At the r2SCAN level, AlB2-type ytterbium disilicide shows a calculated electronic band gap of 0.00 eV.